According to DFT-r2SCAN, cubic Y3ScP4 (Pm-3m, no. 221) has a unit-cell volume of 176.0 Å³, a number of formula units Z of 1 and a volume per atom of 22.00 Å³. At the DFT-r2SCAN level, Ba4ScWReO12 (R3m) shows a unit-cell volume (hexagonal axes, Z = 3) of 803.7 Å³ and a volume per atom of 14.10 Å³. At the BEEF-vdW level, monoclinic Ba9Te2Se (C2/m, no. 12) shows a unit-cell volume (Z = 2) of 1376 Å³. According to r²SCAN+rVV10, SrCr2O4 (P21/m) has a unit-cell volume of 172.9 Å³ and a number of atoms in the cell of 14. According to DFT-r2SCAN, rhombohedral strontium nitride bromide (R3m, no. 160) has a unit-cell volume (hexagonal axes, 12 atoms) of 295.2 Å³. At the OFR2 level, orthorhombic Sc2Ni3 (Cmce, no. 64) shows a unit-cell volume of 295.5 Å³, a number of formula units Z of 4 and a volume per atom of 14.77 Å³. According to r²SCAN0, tetragonal LiBa4AuC2O10 (I-42m, no. 121) has a unit-cell volume (36 atoms) of 516.2 Å³. At the DFT-PBEsol level, monoclinic AlGa3SiO8 (Cm, no. 8) shows a unit-cell volume of 265.9 Å³ and a number of atoms in the cell of 26. At the DFT-r2SCAN level, orthorhombic RuC2 (Pmmn, no. 59) shows a unit-cell volume (Z = 2) of 56.95 Å³. At the MACE-MPA-0 (machine-learned potential) level, γ-SnF2 (P41212) shows a unit-cell volume (12 atoms) of 245.1 Å³. According to SevenNet-l3i5 (machine-learned potential), tetragonal AlSi2TaO8 (I-4m2, no. 119) has a unit-cell volume (24 atoms) of 239.9 Å³. According to DFT-PBE, monoclinic K5IO6 (Cm, no. 8) has a unit-cell volume of 434.9 Å³ and a number of formula units Z of 2. According to PET-OMat-S (machine-learned potential), Sn2CdSeTe2 (P3m1) has a unit-cell volume (6 atoms) of 180.6 Å³. According to DFT-PBEsol, CaTlSbCl6 (P312) has a unit-cell volume of 285.5 Å³ and a number of atoms in the cell of 9. At the LAK level, hexagonal Sc3NiGa3Si2 (P-62m, no. 189) shows a unit-cell volume (9 atoms) of 149.4 Å³. At the r²SCAN+D4 level, CuAlTeSe (I212121) shows a unit-cell volume of 386.4 Å³, a number of atoms in the cell of 16 and a volume per atom of 24.15 Å³. According to DFT-PBEsol, trigonal HgZnS2 (P3m1, no. 156) has a unit-cell volume of 88.80 Å³ and a number of formula units Z of 1. According to DFT-r2SCAN, orthorhombic Ru2CuAu (Pmm2, no. 25) has a unit-cell volume of 56.56 Å³, a number of atoms in the cell of 4 and a volume per atom of 14.14 Å³. According to PET-OMAD-S (machine-learned potential), ZrTa4C5 (R-3m) has a unit-cell volume (hexagonal axes) of 337.1 Å³ and a number of formula units Z of 3. According to DFT-PBEsol, hexagonal NiPdGe (P63/mmc, no. 194) has a unit-cell volume (Z = 2) of 78.00 Å³. According to DFT-PBE, C14 MgZn2 has a unit-cell volume (12 atoms) of 200.2 Å³. At the DFT-r2SCAN level, Sr6AgZn2 (C2/m) shows a unit-cell volume (72 atoms) of 2806 Å³. According to r²SCAN+rVV10, monoclinic CsCrV2O7 (P2/c, no. 13) has a unit-cell volume (Z = 2) of 286.0 Å³ and a volume per atom of 13.00 Å³. According to MACE-MPA-0 (machine-learned potential), cubic Y4Pt4SnGe3 (P-43m, no. 215) has a unit-cell volume (12 atoms) of 276.4 Å³.